When Ba2ZnO2F2 (Cmce) is calculated with DFT (r2SCAN), the volume of the conventional unit cell (Z = 4) is 460.0 Å³.
When tetragonal ZrH$_2$ is calculated with DFT (r2SCAN), the unit cell volume is 54.96 Å³ and the number of formula units Z is 2.
When Al$_2$BP$_3$ (Imm2, orthorhombic) is calculated with DFT (PBEsol), the unit cell volume is 205.7 Å³ and the number of formula units Z is 2.
We ran SevenNet-l3i5 (machine-learned potential) on TaMnIrAl (F-43m) and found that its conventional cell volume is 231.3 Å³ and its number of formula units Z is 4.
When NiAs-type CoAs is calculated with DFT (PBEsol), the cell volume V is 53.08 Å³ and the number of atoms in the cell is 4.
When Y$_3$Sc$_3$PtSi$_2$ (P-62m, hexagonal) is calculated with PET-MAD-S 1.6 (machine-learned potential), the unit-cell volume (Z = 1) is 204.0 Å³.
We ran DFT (r2SCAN) on Mg2Pd2Au7 (Immm) and found that its unit cell volume is 389.2 Å³ and its number of atoms in the cell is 22.
When BaSrO$_4$ (C2/m, monoclinic) is calculated with DFT (PBEsol), the volume of the conventional unit cell is 185.2 Å³ and the number of atoms in the cell is 12.
We ran DFT (r2SCAN) on BaAuIn (P-62m, hexagonal) and found that its unit cell volume is 264.2 Å³ and its number of atoms in the cell is 9.
We ran DFT (r2SCAN) on LaOTeS$_2$ (P4/nmm, tetragonal) and found that its unit cell volume (10 atoms) is 219.0 Å³ and its volume per atom is 21.90 Å³.
When Na$_2$LiSb (P6$_3$/mmc, hexagonal) is calculated with r2SCANh, the volume of the unit cell (Z = 2) is 205.0 Å³.
When ScRhCu$_2$ (F-43m, cubic) is calculated with DFT (r2SCAN), the cell volume V is 228.3 Å³ and the number of atoms in the cell is 16.